Calculated properties

When MoZnF5 (#15) is calculated with r2SCAN+U shifted to the HSE06 gap, the refractive index at long wavelengths is 1.58, the electronic permittivity is 2.49, the refractive index at 589 nm is 1.59, the birefringence at long wavelengths is 0.027, the birefringence at 589 nm is 0.028 and the Abbe number is 52.
When Rb3Rh2IrSe6 (C2/m) is calculated with r2SCAN shifted to the HSE06 gap, the refractive index at long wavelengths is 3.02, the electronic permittivity is 9.10, the refractive index at 589 nm is 3.97, the birefringence at long wavelengths is 0.626, the birefringence at 589 nm is 1.321 and the onset of direct absorption at 1 per μm is 1.95 eV.
We ran r2SCAN+rVV10 shifted to the HSE06 gap on ZnAu2(CN)8·8H2O (#2) and found that its refractive index at long wavelengths is 1.61, its electronic permittivity is 2.60, its refractive index at 589 nm is 1.63, its birefringence at long wavelengths is 0.199, its birefringence at 589 nm is 0.210 and its Abbe number is 47.
When AuTbSrTe3 (#63) is calculated with r2SCAN+rVV10 shifted to the HSE06 gap, the refractive index at long wavelengths is 3.03, the electronic permittivity is 9.17, the refractive index at 589 nm is 3.51, the birefringence at long wavelengths is 0.039, the birefringence at 589 nm is 0.115 and the onset of direct absorption at 1 per μm is 1.55 eV.
When GaSF (#31) is calculated with r2SCAN+rVV10 shifted to the HSE06 gap, the refractive index at long wavelengths is 1.96, the electronic permittivity is 3.85, the refractive index at 589 nm is 2.01, the birefringence at long wavelengths is 0.193, the birefringence at 589 nm is 0.218 and the Abbe number is 27.
When CsTlNpSe3 (P21/m) is calculated with r2SCAN+rVV10 shifted to the HSE06 gap, the refractive index at long wavelengths is 2.53, the electronic permittivity is 6.41, the refractive index at 589 nm is 3.10, the birefringence at long wavelengths is 0.228, the birefringence at 589 nm is 0.582 and the onset of direct absorption at 1 per μm is 1.94 eV.
When CuBS2 (#4) is calculated with r2SCAN shifted to the HSE06 gap, the refractive index at long wavelengths is 2.73, the electronic permittivity is 7.46, the refractive index at 589 nm is 3.38, the birefringence at long wavelengths is 0.201, the birefringence at 589 nm is 0.598 and the onset of direct absorption at 1 per μm is 2.00 eV.
We ran r2SCAN+U shifted to the HSE06 gap on CoCuLa2O6 (#14) and found that its refractive index at long wavelengths is 2.84, its electronic permittivity is 8.08, its refractive index at 589 nm is 4.33, its birefringence at long wavelengths is 0.107, its birefringence at 589 nm is 0.645 and its onset of direct absorption at 1 per μm is 2.11 eV.